tetragonal B2SeS2(100) slab (I41md), terminated by B (out of BS) over S (out of BS) and B2Se2S2, from the bulk band edges
functional: r²SCAN
surface IP: 6.09 eV